First-principles data

(CaxSr1−x)2N (x = 0.75) (#166), random mixed crystal by r2SCAN+rVV10 => average calcium–nitrogen nearest-neighbour (NN) separation 2.42 Å, average strontium–nitrogen nearest-neighbour (NN) separation 2.57 Å
ZnIn2SeTe3 (#82), random mixed crystal by r2SCAN+rVV10 => average zinc–selenium nearest-neighbour (NN) separation 2.48 Å, average zinc–tellurium nearest-neighbour (NN) separation 2.65 Å, average indium–selenium nearest-neighbour (NN) separation 2.63 Å, average indium–tellurium nearest-neighbour (NN) separation 2.80 Å
Al3NiC3 (#166), random mixed crystal by r2SCAN => average aluminum–carbon nearest-neighbour (NN) separation 2.05 Å, average nickel–carbon nearest-neighbour (NN) separation 2.04 Å
InxY1−xN (x = 0.933) (#186), random mixed crystal by r2SCAN => average indium–nitrogen nearest-neighbour (NN) separation 2.17 Å, average yttrium–nitrogen nearest-neighbour (NN) separation 2.24 Å
ZnSn(Sb1−xAsx)2 (x = 0.104) (#122), random mixed crystal by r2SCAN+rVV10 => average zinc–antimony nearest-neighbour (NN) separation 2.63 Å, average zinc–arsenic nearest-neighbour (NN) separation 2.48 Å, average tin–antimony nearest-neighbour (NN) separation 2.82 Å, average tin–arsenic nearest-neighbour (NN) separation 2.66 Å
B0.923Ga0.077N (F-43m), random alloy by r2SCAN => average boron–nitrogen nearest-neighbour (NN) separation 1.58 Å, average gallium–nitrogen nearest-neighbour (NN) separation 1.81 Å
ZrxW1−xS2 (x = 0.952) (#164), random mixed crystal by r2SCAN+rVV10 => average zirconium–sulfur nearest-neighbour (NN) separation 2.56 Å, average tungsten–sulfur nearest-neighbour (NN) separation 2.47 Å
Sn1−xSix (x = 0.067) (#227), random mixed crystal by r2SCAN => average Sn–Sn nearest-neighbor distance 2.84 Å, average tin–silicon nearest-neighbour (NN) separation 2.65 Å, average Si–Si nearest-neighbor distance 2.42 Å
GexV1−xS (x = 0.625) (#62), random mixed crystal by r2SCAN+rVV10 => average germanium–sulfur nearest-neighbour (NN) separation 2.69 Å, average vanadium–sulfur nearest-neighbour (NN) separation 2.58 Å
ScxTi1−xPd2In (x = 0.5) (#225), random mixed crystal by r2SCAN => average scandium–palladium nearest-neighbour (NN) separation 2.84 Å, average titanium–palladium nearest-neighbour (NN) separation 2.76 Å
CuInxAl1−xTe2 (x = 0.75) (#122), random mixed crystal by r2SCAN+rVV10 => average indium–tellurium nearest-neighbour (NN) separation 2.81 Å, average aluminum–tellurium nearest-neighbour (NN) separation 2.65 Å
GaSb1−xAsx (x = 0.244) (#216), random mixed crystal by r2SCAN+rVV10 => average gallium–antimony nearest-neighbour (NN) separation 2.63 Å, average gallium–arsenic nearest-neighbour (NN) separation 2.49 Å
CaxY1−xVO3 (x = 0.375) (#62), random mixed crystal by r2SCAN+U => average calcium–oxygen nearest-neighbour (NN) separation 2.49 Å, average yttrium–oxygen nearest-neighbour (NN) separation 2.42 Å
NixMg1−xMoO4 (x = 0.875) (#13), random mixed crystal by r2SCAN+U => average nickel–oxygen nearest-neighbour (NN) separation 2.06 Å, average magnesium–oxygen nearest-neighbour (NN) separation 2.08 Å
Sn(Se1−xOx)2 (x = 0.0305) (#164), random mixed crystal by r2SCAN+rVV10 => average tin–selenium nearest-neighbour (NN) separation 2.71 Å, average tin–oxygen nearest-neighbour (NN) separation 2.17 Å
SrZrxHf1−xO3 (x = 0.75) (#62), random mixed crystal by r2SCAN => average zirconium–oxygen nearest-neighbour (NN) separation 2.10 Å, average hafnium–oxygen nearest-neighbour (NN) separation 2.09 Å
ZnxCr1−xTe (x = 0.633) (#216), random mixed crystal by r2SCAN+rVV10 => average zinc–tellurium nearest-neighbour (NN) separation 2.64 Å, average chromium–tellurium nearest-neighbour (NN) separation 2.69 Å
CuAl0.893B0.107Se2 (I-42d), random alloy by r2SCAN => average aluminum–selenium nearest-neighbour (NN) separation 2.40 Å, average boron–selenium nearest-neighbour (NN) separation 2.13 Å
CaIrxPt1−xO3 (x = 0.25) (#63), random mixed crystal by r2SCAN => average iridium–oxygen nearest-neighbour (NN) separation 2.02 Å, average platinum–oxygen nearest-neighbour (NN) separation 2.04 Å
SrNbxGe1−xO3 (x = 0.5) (#221), random mixed crystal by r2SCAN => average niobium–oxygen nearest-neighbour (NN) separation 2.02 Å, average germanium–oxygen nearest-neighbour (NN) separation 1.95 Å
MgTe1−xSex (x = 0.375) (#186), random mixed crystal by r2SCAN+rVV10 => average magnesium–tellurium nearest-neighbour (NN) separation 2.77 Å, average magnesium–selenium nearest-neighbour (NN) separation 2.60 Å
ZnSi0.875Ge0.125N2 (Pna21), random alloy by r2SCAN => average silicon–nitrogen nearest-neighbour (NN) separation 1.75 Å, average germanium–nitrogen nearest-neighbour (NN) separation 1.84 Å
BaxSr1−xCu2O2 (x = 0.125) (#141), random mixed crystal by r2SCAN => average barium–oxygen nearest-neighbour (NN) separation 2.79 Å, average strontium–oxygen nearest-neighbour (NN) separation 2.64 Å